First-principles data

hexagonal AgTiZn4 in P6/mmm
functional: DFT (r2SCAN)
bulk elastic modulus: 102 GPa

InAl4AsSb4 in R3m
functional: DFT (PBEsol)
bulk elastic modulus: 53 GPa

monoclinic AsP2S3Y6 in C2/m
functional: DFT (r2SCAN)
bulk elastic modulus: 91 GPa

monoclinic Ag3Cs3S8Ta2 in C2
functional: r²SCAN+rVV10
bulk elastic modulus: 17 GPa

samarium cobaltite perovskite
functional: r²SCAN+U
bulk elastic modulus: 208 GPa

orthorhombic Cd2Ir3MgRu3Ti3 in Imm2
functional: DFT (PBEsol)
bulk elastic modulus: 212 GPa

orthorhombic CdP14Sn in Pnma
functional: DFT (r2SCAN)
bulk elastic modulus: 26 GPa

orthorhombic AuCs3Ge4 in Pmmn
functional: DFT (r2SCAN)
bulk elastic modulus: 18 GPa